- CoAs2 (space group Pnnm), holes: HSE06 + spin-orbit coupling (S²σ/τ)_max at T = 300 K 0.012 ×10¹⁰ W/(m K² s), (S²σ/τ)_max at T = 600 K 0.0016 ×10¹⁰ W/(m K² s)
- BaZrN2 (space group P4/nmm, no. 129), electron transport: HSE06 + spin-orbit coupling (S²σ/τ)_max at T = 300 K 6.9 ×10¹⁰ W/(m K² s), (S²σ/τ)_max at T = 600 K 13 ×10¹⁰ W/(m K² s), (S²σ/τ)_max at T = 900 K 20 ×10¹⁰ W/(m K² s)
- calcite-type gallium borate, electron transport: HSE06 + spin-orbit coupling (S²σ/τ)_max at T = 300 K 3.9 ×10¹⁰ W/(m K² s), (S²σ/τ)_max at T = 600 K 11 ×10¹⁰ W/(m K² s), (S²σ/τ)_max at T = 900 K 20 ×10¹⁰ W/(m K² s)
- Mg3Ta6O11 (space group P-3m1, no. 164), electron transport: HSE06 + spin-orbit coupling (S²σ/τ)_max at T = 300 K 15 ×10¹⁰ W/(m K² s), (S²σ/τ)_max at T = 600 K 25 ×10¹⁰ W/(m K² s), (S²σ/τ)_max at T = 900 K 31 ×10¹⁰ W/(m K² s)
- BiSc3S6 (space group P21/m, no. 11), holes: HSE06 + spin-orbit coupling (S²σ/τ)_max at T = 300 K 6.0 ×10¹⁰ W/(m K² s), (S²σ/τ)_max at T = 600 K 12 ×10¹⁰ W/(m K² s), (S²σ/τ)_max at T = 900 K 19 ×10¹⁰ W/(m K² s)
- Mg3Si9B36C (space group R3m, no. 160), holes: r2SCAN + spin-orbit coupling (remark: The undoped crystal's own electrons and holes change the coefficient by 10 μV/K or more up to 10¹⁸ per cm³ at 900 K, and the second set's often at heavier doping and lower temperature too. Those values hang on the gap, and on giving electrons and holes the same relaxation time. r2SCAN usually makes a gap too narrow. HSE06 gives these bands a gap of 1.64 eV) (S²σ/τ)_max at T = 300 K 11 ×10¹⁰ W/(m K² s), (S²σ/τ)_max at T = 600 K 20 ×10¹⁰ W/(m K² s), (S²σ/τ)_max at T = 900 K 27 ×10¹⁰ W/(m K² s)
- Zn2Al2S5 (space group P21), holes: HSE06 + spin-orbit coupling (S²σ/τ)_max at T = 300 K 6.6 ×10¹⁰ W/(m K² s), (S²σ/τ)_max at T = 600 K 16 ×10¹⁰ W/(m K² s), (S²σ/τ)_max at T = 900 K 22 ×10¹⁰ W/(m K² s)
- β-trilithium arsenate, electron transport: r2SCAN + spin-orbit coupling (S²σ/τ)_max at T = 300 K 3.2 ×10¹⁰ W/(m K² s), (S²σ/τ)_max at T = 600 K 8.7 ×10¹⁰ W/(m K² s), (S²σ/τ)_max at T = 900 K 16 ×10¹⁰ W/(m K² s)
- SrY2GeN4 (space group Cmcm, no. 63), electron transport: HSE06 + spin-orbit coupling (S²σ/τ)_max at T = 300 K 3.8 ×10¹⁰ W/(m K² s), (S²σ/τ)_max at T = 600 K 12 ×10¹⁰ W/(m K² s), (S²σ/τ)_max at T = 900 K 24 ×10¹⁰ W/(m K² s)
- NaPF6 (space group Fm-3m), holes: HSE06 + spin-orbit coupling (remark: The holes are so heavy that they may hop rather than move in bands, which the calculation assumes) (S²σ/τ)_max at T = 300 K 20 ×10¹⁰ W/(m K² s), (S²σ/τ)_max at T = 600 K 18 ×10¹⁰ W/(m K² s), (S²σ/τ)_max at T = 900 K 15 ×10¹⁰ W/(m K² s)
- Ba3Te2Se (space group P-3m1, no. 164), electron transport: HSE06 + spin-orbit coupling (S²σ/τ)_max at T = 300 K 10 ×10¹⁰ W/(m K² s), (S²σ/τ)_max at T = 600 K 29 ×10¹⁰ W/(m K² s), (S²σ/τ)_max at T = 900 K 50 ×10¹⁰ W/(m K² s)
- GeSeS (space group Pmm2, no. 25), electron transport: r2SCAN + spin-orbit coupling (remark: The undoped crystal's own electrons and holes change the coefficient by 10 μV/K or more up to 10¹⁹ per cm³ at 600 K and up to 10¹⁹ at 900 K, and the second set's often at heavier doping and lower temperature too. Those values hang on the gap, and on giving electrons and holes the same relaxation time. r2SCAN usually makes a gap too narrow. HSE06 gives these bands a gap of 0.92 eV) maximum power factor per unit relaxation time (PF/τ) for Seebeck magnitudes ≥ 100 μV/K at 300 K 4.5 ×10¹⁰ W/(m K² s), maximum power factor per unit relaxation time (PF/τ) for Seebeck magnitudes ≥ 100 μV/K at 600 K 24 ×10¹⁰ W/(m K² s), maximum power factor per unit relaxation time (PF/τ) for Seebeck magnitudes ≥ 100 μV/K at 900 K 49 ×10¹⁰ W/(m K² s)
- MgHg2S3 (space group Imm2, no. 44), holes: HSE06 + spin-orbit coupling (S²σ/τ)_max at T = 300 K 12 ×10¹⁰ W/(m K² s), (S²σ/τ)_max at T = 600 K 35 ×10¹⁰ W/(m K² s), (S²σ/τ)_max at T = 900 K 62 ×10¹⁰ W/(m K² s)
- Cu2MgSiS4 (space group Pmn21), holes: r2SCAN + spin-orbit coupling (S²σ/τ)_max at T = 300 K 7.9 ×10¹⁰ W/(m K² s), (S²σ/τ)_max at T = 600 K 24 ×10¹⁰ W/(m K² s), (S²σ/τ)_max at T = 900 K 35 ×10¹⁰ W/(m K² s)
- Sr3MgPtO6 (space group R-3c, no. 167), electron transport: HSE06 + spin-orbit coupling (remark: The electrons are so heavy that they may hop rather than move in bands, which the calculation assumes) (S²σ/τ)_max at T = 300 K 14 ×10¹⁰ W/(m K² s), (S²σ/τ)_max at T = 600 K 20 ×10¹⁰ W/(m K² s), (S²σ/τ)_max at T = 900 K 21 ×10¹⁰ W/(m K² s)
- aluminium sulfide (Al2S3) (space group R-3c, no. 167), holes: HSE06 + spin-orbit coupling (S²σ/τ)_max at T = 300 K 16 ×10¹⁰ W/(m K² s), (S²σ/τ)_max at T = 600 K 40 ×10¹⁰ W/(m K² s), (S²σ/τ)_max at T = 900 K 68 ×10¹⁰ W/(m K² s)
- KSCN (space group Pbcm), holes: r2SCAN + spin-orbit coupling (S²σ/τ)_max at T = 300 K 12 ×10¹⁰ W/(m K² s), (S²σ/τ)_max at T = 600 K 24 ×10¹⁰ W/(m K² s), (S²σ/τ)_max at T = 900 K 31 ×10¹⁰ W/(m K² s)
- BaAu2SiSe3S (space group P1, no. 1), holes: r2SCAN + spin-orbit coupling (remark: The undoped crystal's own electrons and holes change the coefficient by 10 μV/K or more up to 10¹⁸ per cm³ at 900 K, and the second set's often at heavier doping and lower temperature too. Those values hang on the gap, and on giving electrons and holes the same relaxation time. r2SCAN usually makes a gap too narrow. HSE06 gives these bands a gap of 1.41 eV) (S²σ/τ)_max at T = 300 K 3.6 ×10¹⁰ W/(m K² s), (S²σ/τ)_max at T = 600 K 9.2 ×10¹⁰ W/(m K² s), (S²σ/τ)_max at T = 900 K 15 ×10¹⁰ W/(m K² s)
- Li3SmBi2 (space group P-3m1, no. 164), holes: r2SCAN + spin-orbit coupling (remark: The undoped crystal's own electrons and holes change the coefficient by 10 μV/K or more up to 10²⁰ per cm³ at 300 K, up to 10²⁰ at 600 K and up to 10²⁰ at 900 K, and the second set's often at heavier doping and lower temperature too. Those values, of which some even have their sign reversed, hang on the overlap, and on giving electrons and holes the same relaxation time. r2SCAN can close a real gap. In the DFT code and without spin-orbit coupling, HSE06 gives these bands no gap) (S²σ/τ)_max at T = 300 K 2.1 ×10¹⁰ W/(m K² s), (S²σ/τ)_max at T = 600 K 7.6 ×10¹⁰ W/(m K² s), (S²σ/τ)_max at T = 900 K 16 ×10¹⁰ W/(m K² s)
- Hg2CdS3 (space group Cc, no. 9), electron transport: HSE06 + spin-orbit coupling (S²σ/τ)_max at T = 300 K 1.2 ×10¹⁰ W/(m K² s), (S²σ/τ)_max at T = 600 K 3.3 ×10¹⁰ W/(m K² s), (S²σ/τ)_max at T = 900 K 6.0 ×10¹⁰ W/(m K² s)
- ordered Ge0.5Si0.5S2 (space group I-4, no. 82), holes: r2SCAN + spin-orbit coupling (S²σ/τ)_max at T = 300 K 24 ×10¹⁰ W/(m K² s), (S²σ/τ)_max at T = 600 K 44 ×10¹⁰ W/(m K² s), (S²σ/τ)_max at T = 900 K 50 ×10¹⁰ W/(m K² s)
- CaPtF6 (space group R-3), holes: HSE06 + spin-orbit coupling (remark: The holes are so heavy that they may hop rather than move in bands, which the calculation assumes) (S²σ/τ)_max at T = 300 K 5.2 ×10¹⁰ W/(m K² s), (S²σ/τ)_max at T = 600 K 3.7 ×10¹⁰ W/(m K² s), (S²σ/τ)_max at T = 900 K 2.7 ×10¹⁰ W/(m K² s)
- trigonal lanthanum trifluoride, holes: HSE06 + spin-orbit coupling (S²σ/τ)_max at T = 300 K 8.2 ×10¹⁰ W/(m K² s), (S²σ/τ)_max at T = 600 K 20 ×10¹⁰ W/(m K² s), (S²σ/τ)_max at T = 900 K 22 ×10¹⁰ W/(m K² s)
- CsGa3 (space group I-4m2, no. 119), electron transport: HSE06 + spin-orbit coupling maximum power factor per unit relaxation time (PF/τ) for Seebeck magnitudes ≥ 100 μV/K at 900 K 49 ×10¹⁰ W/(m K² s)